Computed values

CaRh3B2(20-21) surface (P6/mmm, hexagonal) / the study of adsorption in HSE06 (starting from r2SCAN's structures) / CO adsorption energy (HSE06): -1.978 eV
Ba5Sb2O10 (Cmc21, orthorhombic) / HSE06 / computed Eg (direct): 4.44 eV / computed band gap including spin-orbit coupling: 4.35 eV / computed SOC-corrected minimum direct gap: 4.44 eV